Simulation summary

Formula	Space group	Functional	Result
Rb2CaH4	I4/mmm, #139	r2SCAN meta-GGA	magnitude of the Ca quadrupole coupling constant 0.125 MHz; maximum calcium nuclear quadrupole resonance (NQR) frequency 0.027 MHz
Ba3Sr3As2P4	P-62m, #189	r2SCAN+rVV10	magnitude of the Sr quadrupole coupling constant 17.0 MHz; maximum strontium nuclear quadrupole resonance (NQR) frequency 2.82 MHz; principal EFG component V_zz at the As site 26.2 ×10²¹ V/m²; arsenic electric field gradient (EFG) asymmetry parameter 0.00; magnitude of the As quadrupole coupling constant 197 MHz; maximum arsenic nuclear quadrupole resonance (NQR) frequency 98.5 MHz
ScMgGe	P-62m, #189	r2SCAN meta-GGA	magnitude of the Mg quadrupole coupling constant 2.29 MHz; maximum magnesium nuclear quadrupole resonance (NQR) frequency 0.641 MHz
Ba3EuBr8	I4/mmm, #139	r2SCAN+rVV10	magnitude of the Br quadrupole coupling constant 17.4 MHz; maximum bromine nuclear quadrupole resonance (NQR) frequency 8.74 MHz